Computed values

Formula, Space group, Theory, Calculated onset above band gap [eV], Onset of direct absorption at 10 per μm [eV], Direct absorption at 589 nm [per μm], Efficiency of an ideal solar cell 0.5 μm thick by direct absorption [%]
MgSb, #61, r²SCAN+rVV10 shifted to the HSE06 gap, 0.29, 2.05, 13, 23.1